According to r2SCAN+U, NaSrPuCl6 (space group P-31c) has a Pu atomic magnetic moment μ(Pu) of 4.72 μ_B.